DFT results

## LiTiGeBO6 (P1)
r2SCAN results
mass density: 3.17 g/cm³
cohesive energy per atom: 5.82 eV atom⁻¹

## Pt2ZnGa2Si (P-4m2)
PBEsol results
mass density: 10.34 g/cm³
density of states at the Fermi energy: 0.37 per eV per atom

## cubic perovskite PbSnO3 (Pm-3m)
PBEsol results
mass density: 9.233 g/cm³
average nearest-neighbor distance ⟨dNN⟩: 2.202 angstrom
lattice parameter a: 4.067 angstrom
average distance from the Sn site to its 6 nearest neighbors: 2.033 angstrom
experiment: PbSnO3 (phase not stated): density 8.1 g/cm³

## Sm7Hg6Si2 (Cmmm)
r2SCAN results
mass density: 9.99 g/cm³
energy above the convex hull of competing phases: 28 meV/atom
density of states at the Fermi energy: 0.86 per eV per atom

## ScAl2N3 (I-4m2)
PBEsol results
mass density: 3.342 g/cm³
average nearest-neighbor distance ⟨dNN⟩: 1.942 angstrom
lattice parameter a: 3.200 angstrom
unit-cell parameter c: 13.68 angstrom
average distance from the Sc site to its 4 nearest neighbors: 2.065 angstrom

## LiClO4 (P-1)
r2SCAN+rVV10 results
mass density: 2.46 g/cm³
cohesive energy per atom: 3.09 eV atom⁻¹
experiment: LiClO4 (orthorhombic, Pnma): density 2.428 g/cm³

## LaPtCuGe2 (P4/nmm)
PBE results
mass density: 9.33 g/cm³
energy above the convex hull of competing phases: -6 meV/atom
cohesive energy per atom: 4.92 eV atom⁻¹
density of states at the Fermi energy: 0.36 per eV per atom

## rhombohedral Al4C3 (R-3m)
r2SCAN results
mass density: 2.98 g/cm³
energy above the convex hull of competing phases: -208 meV/atom
experiment: density 2.95 g/cm³ (hexagonal, 298 K)

## FeTaCl8 (Cmcm)
r2SCAN+U+rVV10 results
mass density: 3.22 g/cm³
energy above the convex hull of competing phases: 41 meV/atom

## CaOs2Ge2 (I4/mmm)
r2SCAN results
mass density: 10.41 g/cm³
energy above the convex hull of competing phases: 55 meV/atom
cohesive energy per atom: 5.50 eV atom⁻¹
density of states at the Fermi energy: 0.51 per eV per atom

## Mn2NiSb (P4/nmm)
r2SCAN+rVV10 results
mass density: 8.26 g/cm³
energy above the convex hull of competing phases: 144 meV/atom
cohesive energy per atom: 3.80 eV atom⁻¹
density of states at the Fermi energy: 0.52 per eV per atom

## Ag3TeBr (R3)
r2SCAN+rVV10 results
mass density: 7.13 g/cm³
energy above the convex hull of competing phases: 34 meV/atom
cohesive energy per atom: 2.90 eV atom⁻¹

## FeScSbO6 (P312)
PBE results
mass density: 5.23 g/cm³
cohesive energy per atom: 5.26 eV atom⁻¹
density of states at the Fermi energy: 0.43 per eV per atom

## TiSi2O6 (P-1)
r2SCAN+rVV10 results
mass density: 3.02 g/cm³
cohesive energy per atom: 6.65 eV atom⁻¹

## B20 CoGe (P213)
r2SCAN results
mass density: 9.10 g/cm³
energy above the convex hull of competing phases: 85 meV/atom
cohesive energy per atom: 4.32 eV atom⁻¹
density of states at the Fermi energy: 0.23 per eV per atom
experiment: CoGe (Ni3Sn4 type, C2/m): density 8.24 g/cm³ (pycnometric)

## CsCuTe (Pnma)
r2SCAN results
mass density: 4.23 g/cm³
cohesive energy per atom: 2.99 eV atom⁻¹